Calculated properties

| compound | symmetry | system | theory | result |
|---|---|---|---|---|
| GdZrIr2H4 | Amm2 | element: H | a learned potential, harmonic, at constant volume, on a structure that the potential relaxed and DFT didn't | lattice specific heat C$_{v}$ at 298 K (harmonic phonons, ML potential) 112.8 J/(mol K) |
| TiTaC$_{2}$ | P4/mmm, tetragonal | - | PET-OMAD-S (machine-learned potential) | S at 298.15 K 66.52 J/(mol K) |